DFT results

Au2GeSb [R-3m] | r²SCAN | energy above the convex hull: 105 meV per atom | cohesive energy (E_coh): 3.25 eV/atom | N(EF): 0.40 per eV per atom | γ_bare: 3.80 mJ/(mol K²) | density ρ: 11.57 g cm⁻³ | formation energy per atom including spin-orbit coupling: 0.067 eV/atom
La6WO12 [R-3] | first-order quasi-harmonic phonons in HSE06 (with r2SCAN's k-mesh correction) | HSE06 bulk modulus (Reuss average) at 300 K: 126.1 GPa | average linear CTE (300–1000 K, HSE06): 10.7 ppm/°C | orientationally averaged CLTE at T = 300 K calculated with HSE06: 9.8 ppm/°C | mode-averaged Gruneisen parameter ⟨γ⟩ from HSE06 at T = 300 K: 1.76 | isobaric molar heat capacity at 300 K using the HSE06 hybrid functional: 401 J/(mol K) | rate of pressure rise with temperature at constant volume (HSE06, 300 K): 3.78 MPa/K